crystal; symmetry; case; functional; coefficient of linear thermal expansion (CLTE) at 300 K from MD simulations using a universal machine-learning potential [ppm/°C]
PbY2O2; I4/mmm; temperature: 1200; PET-MAD, by classical dynamics at 300 K; 11.8